Calculated properties

DFT (PBEsol) gives KFeF6 in R-3m a net magnetization of 0.4 μB per atom. r2SCAN+U predicts that Rb₃Mn₂Cl₄F₃ in Imm2 has a net magnetization of 0.0 μB per atom. DFT (r2SCAN) gives Y₃Al in Immm a net magnetization of 0.0 μB per atom. r2SCAN+rVV10 gives GaHF4 in R3c a net magnetization of 0.0 μB per atom. DFT (r2SCAN) predicts that NaYb(BH₄)₄ in C2/c has a net magnetization of 0.0 μB per atom. DFT (r2SCAN) predicts that SrBiRhO₆ in P3̄1c has a net magnetization of 0.0 μB per atom. DFT (r2SCAN) predicts that W5Mo4Re3C12 in Amm2 has a net magnetization of 0.0 μB per atom. HSEsol predicts that CsNa₂Ge₃S₆ in P1̄ has a net magnetization of 0.0 μB per atom. DFT (r2SCAN) gives Sc₃Si in Pnma a net magnetization of 0.0 μB per atom. DFT (r2SCAN) gives Ti₅RhPt₄ in P4/mmm a net magnetization of 0.0 μB per atom. DFT (r2SCAN) gives Nb₃Au₂ in I4/mmm a net magnetization of 0.0 μB per atom. r2SCAN+U gives CuMg₁₄FeO₁₆ in P4/mmm a net magnetization of 0.1 μB per atom. r2SCAN+rVV10 predicts that SnSi₂O₅ in P2₁/c has a net magnetization of 0.0 μB per atom. r2SCAN+rVV10 gives LiNpBr4 in Imma a net magnetization of 0.0 μB per atom. DFT (r2SCAN) gives Hf2Mn7 in C2 a net magnetization of 0.0 μB per atom. r2SCAN+rVV10 predicts that orthorhombic potassium thiocyanate has a net magnetization of 0.0 μB per atom. rev-vdW-DF2 predicts that 1T-hafnium diselenide has a net magnetization of 0.0 μB per atom. r2SCAN+U+rVV10 gives RbFeBr₄ in P2₁/m a net magnetization of 0.0 μB per atom. DFT (r2SCAN) predicts that YFeIrGe₂ in I4̄m2 has a net magnetization of 0.0 μB per atom. r2SCAN+rVV10 predicts that BaZn(BO3)F in P-6 has a net magnetization of 0.0 μB per atom. SCAN gives TiBiS2 in P-6m2 (+1.8% shear strain between [11-20] and [0001]) a net magnetization of 0.2 μB per atom. DFT (r2SCAN) gives V₅Si in Cmmm a net magnetization of 0.0 μB per atom. PBEsol+SOC gives PtPd₃Co₄ in I4/mmm a net magnetization of 1.1 μB per atom. DFT (r2SCAN) predicts that LaPu₂O₆ in P3̄m1 (remark: the magnetic order is undecided) has a net magnetization of 0.8 μB per atom. vdW-DF2 gives Th₃Si₂ in P4/mbm a net magnetization of 0.0 μB per atom. DFT (r2SCAN) gives a (101)-oriented NbFe₄Pt₅ surface in P4/mmm (slab thickness = 10.8 Å) a net magnetization of 1.5 μB per atom. DFT (r2SCAN) gives Sc8Zr4Co2Ru3Al in Immm a net magnetization of 0.0 μB per atom. DFT (r2SCAN) predicts that Ag₃InGeO₅ in P4/nmm has a net magnetization of 0.0 μB per atom. r2SCAN+U gives CdNiO₂ in R3̄m a net magnetization of 0.0 μB per atom. mBEEF predicts that ScRh₂CoB in P4/mmm has a net magnetization of 0.2 μB per atom. r2SCAN+rVV10 predicts that NiPtBi in P-3m1 has a net magnetization of 0.1 μB per atom. DFT (r2SCAN) gives hexagonal plutonium trihydride in P6₃/mmc a net magnetization of 0.0 μB per atom.